Compound & Space group & Functional & Result \\
\hline
potassium sodium hexafluorosilicate (KNaSiF6) & Pnma & DFT-r2SCAN & number of 3p electrons per potassium atom in filled states 6.0; band center ε_3p − E_VBM of occupied K states -8.89 eV; number of 3p electrons per silicon atom in filled states 0.6; band center ε_3p − E_VBM of occupied Si states -3.87 eV; number of 2p electrons per fluorine atom in filled states 5.7; band center ε_2p − E_VBM of occupied F states -1.77 eV \\
silicon ditelluride (SiTe2) & I-42d & r²SCAN+rVV10 & number of 3p electrons per silicon atom in filled states 2.5; number of 5s electrons per tellurium atom in filled states 1.8; band center ε_5s − E_VBM of occupied Te states -10.81 eV; number of 5p electrons per tellurium atom in filled states 4.2; band center ε_5p − E_VBM of occupied Te states -2.36 eV \\
Cu3La3Pd & Imm2 & DFT-r2SCAN & number of 5d electrons per lanthanum atom in filled states 2.2; normalized first moment of the occupied La 5d projected density of states about EF -1.88 eV; number of 4f electrons per lanthanum atom in filled states 0.1; normalized first moment of the occupied La 4f projected density of states about EF -1.79 eV; number of 4d electrons per palladium atom in filled states 9.3; normalized first moment of the occupied Pd 4d projected density of states about EF -3.42 eV \\
Cu3GaZr & P21/m & DFT-r2SCAN & number of 4d electrons per zirconium atom in filled states 3.2; normalized first moment of the occupied Zr 4d projected density of states about EF -2.29 eV; number of 3d electrons per copper atom in filled states 9.7; normalized first moment of the occupied Cu 3d projected density of states about EF -3.51 eV; number of 4s electrons per gallium atom in filled states 1.2; normalized first moment of the occupied Ga 4s projected density of states about EF -7.12 eV \\
O24P6SbV3 & P1 & DFT-r2SCAN & number of 3d electrons per vanadium atom in filled states 2.9; band center ε_3d − E_VBM of occupied V states -4.72 eV; number of 5s electrons per antimony atom in filled states 0.7; band center ε_5s − E_VBM of occupied Sb states -11.93 eV; number of 5p electrons per antimony atom in filled states 1.1; band center ε_5p − E_VBM of occupied Sb states -8.55 eV \\
Ba3Ga2GeSn & Imm2 & DFT-r2SCAN & number of 5p electrons per barium atom in filled states 6.0; normalized first moment of the occupied Ba 5p projected density of states about EF -14.05 eV; number of 4s electrons per gallium atom in filled states 1.2; normalized first moment of the occupied Ga 4s projected density of states about EF -6.47 eV; number of 4p electrons per gallium atom in filled states 2.5; normalized first moment of the occupied Ga 4p projected density of states about EF -2.56 eV \\
Cu2Rb2Te4Zr & C222 & r²SCAN+rVV10 & number of 5s electrons per tellurium atom in filled states 1.8; band center ε_5s − E_VBM of occupied Te states -10.84 eV; number of 5p electrons per tellurium atom in filled states 4.7; band center ε_5p − E_VBM of occupied Te states -2.41 eV \\
NiO12P3V2 & P-1 & r²SCAN+U & number of 2p electrons per oxygen atom in filled states 5.0; band center ε_2p − E_VBM of occupied O states -4.88 eV \\
AsInNi5 & P4/mmm & DFT-r2SCAN & number of 3d electrons per nickel atom in filled states 8.9; normalized first moment of the occupied Ni 3d projected density of states about EF -1.84 eV; number of 5s electrons per indium atom in filled states 1.3; normalized first moment of the occupied In 5s projected density of states about EF -6.92 eV; number of 5p electrons per indium atom in filled states 2.5; normalized first moment of the occupied In 5p projected density of states about EF -3.92 eV \\
Cl2IRbSn & P21/m & r²SCAN+rVV10 & number of 4p electrons per rubidium atom in filled states 6.0; band center ε_4p − E_VBM of occupied Rb states -10.02 eV; number of 5s electrons per tin atom in filled states 1.8; band center ε_5s − E_VBM of occupied Sn states -5.14 eV; number of 5p electrons per tin atom in filled states 1.7; number of 5p electrons per iodine atom in filled states 5.4 \\
arsenopyrite (iron arsenic sulfide) & - & DFT-r2SCAN & number of 3p electrons per sulfur atom in filled states 4.3; band center ε_3p − E_VBM of occupied S states -4.71 eV \\
Sr6In5Sn & Cmmm & DFT-r2SCAN & number of 5p electrons per tin atom in filled states 3.7; normalized first moment of the occupied Sn 5p projected density of states about EF -1.44 eV \\